triclinic Cu₆Zn₂Ge(001) slab (P1̄, #2) / DFT (PBEsol) / surface formation energy: 1.09 J m-2
hexagonal TmPt₂B(112̄1) slab (P6₂22, #180) / DFT (r2SCAN) / surface formation energy: 1.82 J m-2
orthorhombic ZrVMo(001) slab (Imma, #74) / DFT (r2SCAN) / surface formation energy: 2.47 J m-2
trigonal K₃HoV₂O₈(0001) slab (P3̄m1, #164), top layer a half layer of K, then O / DFT (r2SCAN) / surface formation energy: 0.40 J m-2
monoclinic InZrF₇(010) slab (P2₁/c, #14) / DFT (r2SCAN) / surface formation energy: 0.72 J m-2
rhombohedral aluminium(101̄0) slab (R3̄m, #166), thickness t = 10.7 Å / PET-OMat-S (machine-learned potential) / surface formation energy: 0.84 J m-2 [experimental value: Al (Fm-3m): mean surface energy = 0.98 J/m² (crystal-vapor)]
Na3La(O2)3 (P213), (111) surface / DFT (r2SCAN) (remark: may be polar) / surface formation energy: 0.70 J m-2
orthorhombic HfCoSi(001) slab (Pnma, #62), thickness t = 7.0 Å / DFT (LDA) (remark: doubtful: it includes the strain energy of another functional's geometry) / surface formation energy: 3.02 J m-2
hexagonal HfZrN₂(202̄1) slab (P6₃/mmc, #194) / DFT (r2SCAN) / surface formation energy: 2.26 J m-2
Mg2ScPd2 (P-3m1), (10-11) surface, 12.7 Å film / hybrid DFT (HSE06) (remark: doubtful: it includes the strain energy of another functional's geometry) / surface formation energy: 1.06 J m-2
KU2Se6 (Immm), (001) surface, ending in half a plane of K over 2 Se / r2SCAN+rVV10 / surface formation energy: 0.37 J m-2
half-Heusler ZrIrAs (F-43m), (110) surface, 4.3 Å film / DFT (r2SCAN) / surface formation energy: 1.78 J m-2